Simulation summary

Within DFT (PBEsol), K2Te [Fm-3m] (remark: doubtful) is found to have a mh* (harmonic average over directions) of 7.359 mₑ.